First-principles data

AsCu$_3$O$_4$ in P$\bar{4}$3m; HSE06 with spin–orbit coupling; electron DOS mass m$_{de}$: 0.35 mₑ; conduction band effective density of states N$_c$ at room temperature: 5.2e+18 per cm³; hole effective mass m$_p$*: 3.0 mₑ; hole DOS mass m$_{dh}$: 6.0 mₑ; VB effective density of states at room temperature: 3.7e+20 per cm³
LaCu2GaGe in P4/nmm; r²SCAN; G: 56 GPa; Young's modulus E: 142 GPa
CuSe2, (10-10) film, about 10 Å thick, with S for the outermost Se; PBEsol; density of states N(E) averaged over approximately E$_F$ ± 0.2 eV: 0.513 states/eV per atom
AgBa$_2$H$_6$Na in Fm$\bar{3}$m; r2SCAN with spin–orbit coupling; spin-orbit-induced spin splitting in the valence band: 0.00 meV; spin-splitting parameter α of the valence band: 0.00 eV Å; CB spin splitting: 0.00 meV; spin-splitting strength α in the conduction band: 0.00 eV Å
CsNa2Li4B7O14 in P-1; r²SCAN; per-atom electron population of the occupied Cs(5p) states: 5.9; Cs 5p-band center vs. VBM (occupied states): -6.70 eV; per-atom electron population of the occupied B(2p) states: 1.1; B 2p-band center vs. VBM (occupied states): -4.81 eV; per-atom electron population of the occupied O(2p) states: 5.0; O 2p-band center vs. VBM (occupied states): -2.65 eV
IrNi$_3$Zr$_4$ in Pmm2; r²SCAN; bulk modulus K: 156 GPa
AgInMg$_2$Se$_4$ in I$\bar{4}$2m; r2SCAN+rVV10 and r2SCAN; piezoelectric stress coefficient e$_{33}$ maximized over crystal orientation: 0.25 C/m2; longitudinal d$_{max}$: 6.0 pC/N; largest shear component of the piezoelectric strain tensor: 10.5 pC/N; hydrostatic charge coefficient d$_h$ (absolute value): 0.0 pC/N; largest longitudinal piezoelectric voltage constant: 80.7 mV m/N; maximum k_t²: 1.1 %
ZnSeO$_3$ (zinc selenite) in Pnma, zinc self-interstitial; r2SCAN with HSE06 band edges (remark: further charges may be stable); trap level E$_t$ − E$_v$ (2+/+): 2.73 eV; trap depth E$_c$ − E$_t$ (2+/+): 2.45 eV; trap level E$_t$ − E$_v$ (+/0): 3.26 eV; trap depth E$_c$ − E$_t$ (+/0): 1.92 eV
N$_2$S$_3$Y$_4$ in C2/m, 300 K; r²SCAN; phonon thermal conductivity: 9.3 W/(m K); isotope-pure lattice thermal conductivity (LTC): 9.3 W/(m K); lattice contribution to the thermal conductivity with 100 nm grains: 5.6 W/(m K); lattice thermal diffusivity (D$_{lat}$): 5.5 mm²/s; constant-volume heat capacity: 1.68 MJ/(m³ K); heat-capacity-weighted anharmonic linewidth (% of frequency): 1.0
Cs$_2$TeBr$_6$ (111)/GaAs (111)B heterojunction; r2SCAN+rVV10 with HSE06 band edges; VBO (Cs$_2$TeBr$_6$ relative to GaAs): -1.00 eV; CBO (Cs$_2$TeBr$_6$ relative to GaAs): 0.127 eV
HfMnO$_6$Sr$_2$ in C2/m; r2SCAN+U; Bader volume averaged over Sr sites: 15.7 Å³; Bader volume averaged over Mn sites: 6.5 Å³; Bader volume averaged over Hf sites: 9.5 Å³; Bader volume averaged over O sites: 12.6 Å³
ZrS$_2$ (zirconium disulfide) in R$\bar{3}$m; r2SCAN+D3(BJ); lowest optical-branch frequency at the BZ center (negative for an imaginary mode): 161.2 cm⁻¹
CoGe$_2$ (110) grown on CuGaSe$_2$ (101); r2SCAN+rVV10; smallest cross-interface atomic separation: 2.21 Å
Al$_2$LaMg$_3$ in Immm; r²SCAN; R(450 nm): 65 %; R(550 nm): 69 %; R(633 nm): 65 %; R(650 nm): 65 %
B2 iron rhodium in Pm$\bar{3}$m; PBEsol; resistivity ρ at 300 K: 3.4 uOhm cm
Pd$_3$P$_2$S$_8$ (palladium thiophosphate) in P$\bar{3}$m1; r2SCAN+rVV10; relaxation strain of the exfoliated layer: -0.6 %; layer-to-layer distance in the crystal: 7.24 Å; shortest distance between atoms in adjacent layers: 3.53 Å
Cd$_6$S$_2$Se$_3$Te in Pm, uniaxial [001] strain of +0.8%; PBEsol+D3; CBM effective mass: 0.06 mₑ
O$_6$RuSr$_2$Ti in I4/m, at 10 GPa; PBEsol (remark: without LO-TO splitting); highest optical phonon frequency at Γ: 860 cm⁻¹
monoclinic silicon pyrophosphate; r²SCAN; rms displacement u$_{rms}$ of Si along [100] at T = 298 K: 0.056 Å; square root of the b-axis mean-square displacement of Si at 298 K: 0.059 Å; root mean square atomic displacement (Si, ∥ c, 298 K): 0.059 Å; rms displacement u$_{rms}$ of P along [100] at T = 298 K: 0.056 Å; square root of the b-axis mean-square displacement of P at 298 K: 0.055 Å; root mean square atomic displacement (P, ∥ c, 298 K): 0.054 Å
V9InSn2 in P42/mmc; r²SCAN; ΔH$_f$: -0.09 eV per atom
In$_2$Si$_2$O$_7$ (010)/cubic GeTe (111) heterojunction; r2SCAN+rVV10 with HSE06 band edges; VBO (In$_2$Si$_2$O$_7$ relative to GeTe): -3.91 eV; CBO (In$_2$Si$_2$O$_7$ relative to GeTe): 0.588 eV
Ba$_4$F$_4$Ga$_2$MnS$_6$ in Cmce; r²SCAN; electron effective mass m$_e$* along the c direction: 2.0 mₑ; b-axis electron effective mass: 14 mₑ
double perovskite Ba2MnMoO6 in Fm-3m; r2SCAN+U and HSE06; high-frequency dielectric constant ε$_∞$: 4.71; ionic dielectric constant: 35.3; n: 2.17; n$_{max}$ − n$_{min}$: 0.000; optical reflectivity at photon energies below E$_g$: 0.136; electronic part of the polarisability (α$_{el}$): 18.2 Å³ per formula unit
AlCoMn(110) surface in I4mm; r²SCAN; surface energy per unit area: 1.95 J/m²
RuB (ruthenium monoboride) in P$\bar{6}$m2; r²SCAN; single-crystal elastic constant C11: 565 GPa; single-crystal elastic constant C12: 192 GPa; single-crystal elastic constant C13: 168 GPa; single-crystal elastic constant C33: 764 GPa; single-crystal elastic constant C44: 169 GPa
Bi$_3$Ca$_2$In in C2/c; r2SCAN+rVV10; Bi 6p-band center vs. E$_F$ (occupied states): -2.26 eV
Zr4MoIn3 in P4/mmm; r²SCAN; bare conduction-electron plasma energy E$_p$: 3.06 eV; lowest unscreened intraband plasma energy over electric-field directions: 1.29 eV; lowest bulk plasmon energy: 13.97 eV; solar-weighted absorptance of an optically thick sample: 44 %; fraction of daylight transmitted by a 10-nm-thick film: 20 %; width of the hyperbolic region: 0.00 eV
Ti (10$\bar{1}$0) grown on WTe$_2$ (001); r2SCAN+rVV10; separation work: 1.80 J/m²; smallest cross-interface atomic separation: 2.67 Å; Φ(Ti) − Φ(WTe$_2$): -0.748 eV
B$_2$Li$_3$O$_6$Y in P2$_1$/c; r²SCAN; ω$_{max}$: 1429 cm⁻¹; highest zone-center longitudinal optical phonon frequency: 1429 cm⁻¹; average phonon wavenumber: 519 cm⁻¹; Θ$_D$ from the first moment of the phonon DOS: 995 K; largest phonon band gap: 228 cm⁻¹; zero-point energy (ZPE): 96.5 meV atom⁻¹
K$_2$Mg$_2$O$_3$ in P2$_1$/c; r²SCAN; energy offset between the first and second valence bands: 0.00 eV
Ni$_5$Ti in Cmmm; BLYP; average volume per atom: 12.0 A^3/atom
Mo$_3$Nb$_5$ in P4/mmm, -1% biaxial strain parallel to (100); PBEsol; density of states N(E) averaged over approximately E$_F$ ± 0.2 eV: 0.718 states/eV per atom; total energy per atom referenced to zero strain: 4.517 meV atom⁻¹; average of the two in-plane principal stresses (tension taken as positive): -4.405 GPa